Computed values

Q: What does DFT-r2SCAN give for Ga1 O1 V3 (Cmcm)?
A: The net moment per formula unit is 0.00 μB.

Task: estimate the DFT-PBEsol result for Ag1 Al1 Ge1 (Ama2).
Answer: net moment per formula unit 0.00 μB

Task: estimate the r2SCAN+U result for manganese chromate (P2/c).
Answer: net moment per formula unit 5.00 μB

Q: What does DFT-r2SCAN give for Al1 Ge1 Mn4 (Amm2)?
A: The net moment per formula unit is 6.16 μB.

Q: What does DFT-HSE06 give for SRO (Imma)?
A: The net moment per formula unit is 2.00 μB.

Task: estimate the r2SCAN+rVV10 result for ZnPt(CN)4 (P42/mcm).
Answer: net moment per formula unit 0.00 μB

Task: estimate the DFT-PBEsol result for RhNiCu2 (Pmm2) (remark: another spin order may be lower).
Answer: net moment per formula unit 0.80 μB

Task: estimate the DFT-r2SCAN result for Ge1 K1 Nb1 O6 Sr1 (P63/mmc).
Answer: net moment per formula unit 0.00 μB

Q: What does DFT-r2SCAN give for barium iron niobate (I4/mmm) (remark: another spin order may be lower)?
A: The net moment per formula unit is 5.0 μB.

Task: estimate the DFT-r2SCAN result for Cu1 Nb2 (P4/nmm).
Answer: net moment per formula unit 0.00 μB

Q: What does r2SCAN+rVV10 give for Br5 I1 Pb2 (Pc)?
A: The net moment per formula unit is 0.00 μB.

Task: estimate the DFT (LDA) result for Au1 Co3 (Pm-3m) (remark: another spin order may be lower).
Answer: net moment per formula unit 4.89 μB

Q: What does r2SCAN+rVV10 give for tin thiohypodiphosphate (P21/c)?
A: The net moment per formula unit is 0.00 μB.

Task: estimate the DFT-PBE result for Sr2XeO6 (P21/c).
Answer: net moment per formula unit 0.00 μB

Task: estimate the r2SCAN+rVV10 result for As4 Ga5 P1 (I-4m2).
Answer: net moment per formula unit 0.00 μB

Q: What does DFT-r2SCAN give for Mn3 Si1 Zr2 (P63/mmc) (remark: the magnetic order is undecided)?
A: The net moment per formula unit is 0.00 μB.